Computed values

## VO2 (Cmcm, no. 63)
DFT (PBEsol) results
conventional cell volume: 274.9 Å³
number of atoms in the cell: 24

## Ti3VO6 (R3, no. 146)
PET-OMat-S (machine-learned potential) results
conventional cell volume (hexagonal axes): 321.4 Å³
number of atoms in the cell: 30

## YNiAg (Cmcm, no. 63)
r2SCAN meta-GGA results
conventional cell volume (Z = 4): 228.2 Å³
volume per atom: 19.02 Å³

## Pd4HfSi (Pmmn, no. 59)
MACE-MPA-0 (machine-learned potential) results
conventional cell volume: 189.9 Å³
number of atoms in the cell: 12

## InN (P63/mmc, no. 194)
PET-OMat-S (machine-learned potential) results
conventional cell volume (Z = 4): 108.1 Å³
volume per atom: 13.51 Å³

## EuZrSe3 (Pnma, no. 62)
r2SCAN meta-GGA results
conventional cell volume (20 atoms): 507.0 Å³

## ZrNi3B (Pm-3m, no. 221)
rSCAN results
conventional cell volume: 59.59 Å³
number of atoms in the cell: 5

## ZrNiGe2 (Pmc21, no. 26)
DFT (PBEsol) results
conventional cell volume (8 atoms): 128.4 Å³

## TiMoZn4 (F-43m, no. 216)
DFT (PBEsol) results
conventional cell volume (24 atoms): 331.4 Å³
volume per atom: 13.81 Å³

## Sc16AuGe11 (P-4, no. 81)
r2SCAN meta-GGA results
conventional cell volume: 565.3 Å³
number of formula units Z: 1
volume per atom: 20.19 Å³

## B2 MnPd
DFT (PBEsol) results
remark: not the ground state
conventional cell volume (2 atoms): 29.02 Å³

## Ti2Os4SnSi (P4/mmm, no. 123)
r2SCAN meta-GGA results
conventional cell volume: 116.3 Å³
number of atoms in the cell: 8

## Cs2Au2Te5Se (C2, no. 5)
PET-OMat-S (machine-learned potential) results
conventional cell volume: 795.7 Å³
number of formula units Z: 2
volume per atom: 39.78 Å³

## C15 CaPt2
revTPSS results
conventional cell volume: 442.6 Å³
number of atoms in the cell: 24
volume per atom: 18.44 Å³

## In2Sb3GaTe9 (Cm)
r2SCAN+D3(BJ) results
conventional cell volume: 956.5 Å³
number of formula units Z: 2

## In2AsSb (P4/nmm)
r2SCAN meta-GGA results
conventional cell volume: 214.1 Å³
number of formula units Z: 2
volume per atom: 26.77 Å³

## Cs2SeF2Cl4 (I4/mmm)
DFT (PBEsol) results
conventional cell volume (Z = 2): 506.8 Å³
volume per atom: 28.16 Å³

## LaAg2 (P6/mmm, no. 191)
rev-vdW-DF2 results
conventional cell volume: 74.02 Å³
number of formula units Z: 1
volume per atom: 24.67 Å³

## SrCaO2 (R-3m)
revTPSS results
conventional cell volume (hexagonal axes): 187.5 Å³
number of atoms in the cell: 12

## Y2Se3 (Fddd, no. 70)
r2SCAN+rVV10 results
conventional cell volume: 2290 Å³
number of atoms in the cell: 80

## Ta4Ru5Al (P4/mmm, no. 123)
r2SCAN meta-GGA results
conventional cell volume (10 atoms): 153.2 Å³

## MnAg5Sb2 (Pmm2)
r2SCAN meta-GGA results
conventional cell volume: 155.4 Å³
number of atoms in the cell: 8

## CuTiS2 (R3m, no. 160)
optB86b-vdW results
conventional cell volume (hexagonal axes): 194.8 Å³
number of atoms in the cell: 12

## Ta3V3CN2 (P3m1, no. 156)
DFT (PBEsol) results
conventional cell volume: 107.4 Å³
number of formula units Z: 1
volume per atom: 11.93 Å³

## Ca2GaIO6 (R3)
LC-ωPBE results
conventional cell volume (hexagonal axes): 450.6 Å³
number of atoms in the cell: 30

## MgCd2Te3 (Imm2, no. 44)
DFT (PBEsol) results
conventional cell volume (12 atoms): 407.2 Å³

## NbRe6B3 (P63mc, no. 186)
r2SCAN meta-GGA results
conventional cell volume: 244.2 Å³
number of atoms in the cell: 20

## Rb3NaCu2F9 (P-3m1, no. 164)
r2SCAN meta-GGA results
conventional cell volume (15 atoms): 211.8 Å³

## SbSc3Se6 (P21/m)
rev-vdW-DF2 results
conventional cell volume (20 atoms): 473.0 Å³

## Na2CdSnSe4 (I-42m)
r2SCAN meta-GGA results
conventional cell volume: 408.8 Å³
number of atoms in the cell: 16

## ZnCd3SSeTe2 (Pm, no. 6)
DFT (PBEsol) results
conventional cell volume: 228.8 Å³
number of atoms in the cell: 8
volume per atom: 28.61 Å³

## CrFe5Al2 (I4/mmm)
r2SCAN meta-GGA results
remark: doubtful: it relaxed to a cell whose proportions differ from the given one's by over 8%
conventional cell volume: 196.3 Å³
number of atoms in the cell: 16
volume per atom: 12.27 Å³